First-principles data

Q: What does PBEsol give for monoclinic AgAuN<sub>2</sub>O<sub>6</sub> (P2)?
A: The cell volume V (Z = 1) is 131.8 Å³.